Simulation summary

compound	space group	case	functional	HSE06 migration energy for three-dimensional vacancy-mediated Cl diffusion [eV]
KCaCl3	Pnma	ion: Cl, by: vacancy, directions: 3	a search for hops corrected in HSE06 (with a learned potential, which alone relaxed some or all structures)	0.42